At the r2SCAN level, CuV(PO4)2 [P21/m] (at 300 K) shows a median mean free path of heat-carrying phonons of 38 nm, a κ-weighted median phonon speed of 3.1 km/s and a κ-weighted median phonon relaxation time of 11 ps. At the r2SCAN+U level, GaNiO₃ [P1̄, #2] (at 600 K) shows a median mean free path of heat-carrying phonons of 22 nm, a κ-weighted median phonon speed of 3.8 km/s and a κ-weighted median phonon relaxation time of 4.5 ps. According to r2SCAN, TlCsO₂ [R3̄m, #166] (at 300 K) has a median mean free path of heat-carrying phonons of 7.9 nm, a κ-weighted median phonon speed of 2.0 km/s and a κ-weighted median phonon relaxation time of 4.1 ps. At the r2SCAN+U level, PtFeMg₂O₆ [R3, #146] (at 600 K) shows a median mean free path of heat-carrying phonons of 23 nm, a κ-weighted median phonon speed of 3.4 km/s and a κ-weighted median phonon relaxation time of 6.2 ps. According to r2SCAN+rVV10, BiSr₄AsO [I4mm, #107] (at 300 K) has a median mean free path of heat-carrying phonons of 23 nm, a κ-weighted median phonon speed of 2.2 km/s and a κ-weighted median phonon relaxation time of 11 ps. At the r2SCAN level, Pd₂B [Pnnm, #58] (at 600 K) shows a median mean free path of heat-carrying phonons of 4.1 nm, a κ-weighted median phonon speed of 2.1 km/s and a κ-weighted median phonon relaxation time of 2.1 ps. At the r2SCAN level, Pb2As2O5 [P21/c] (at 300 K) shows a median mean free path of heat-carrying phonons of 33 nm, a κ-weighted median phonon speed of 1.6 km/s and a κ-weighted median phonon relaxation time of 19 ps. According to r2SCAN, PuNpNa₂N₄ [P2/m, #10] (at 300 K) has a median mean free path of heat-carrying phonons of 22 nm, a κ-weighted median phonon speed of 2.9 km/s and a κ-weighted median phonon relaxation time of 6.9 ps. According to r2SCAN+rVV10, In₂GeSe [I4̄2d, #122] (at 600 K) has a median mean free path of heat-carrying phonons of 50 nm, a κ-weighted median phonon speed of 2.0 km/s and a κ-weighted median phonon relaxation time of 28 ps. According to r2SCAN+rVV10, Ba₂P₇I [P2₁/m, #11] (at 300 K) has a median mean free path of heat-carrying phonons of 19 nm, a κ-weighted median phonon speed of 1.8 km/s and a κ-weighted median phonon relaxation time of 10 ps.